Computed values

According to r2SCAN+rVV10, Ba$_{3}$P$_{2}$O$_{8}$(0001) [R$\bar{3}$m]/Ba$_{3}$V$_{2}$O$_{8}$(0001) [R$\bar{3}$m] has a W$_{sep}$ of 1.29 J m⁻², a closest atomic contact across the interface of 2.81 Å and a dipole potential step across the interface of 0.00414 eV. At the PBEsol level, KInMo2O8 (P-3m1) shows a bulk elastic modulus of 31 GPa.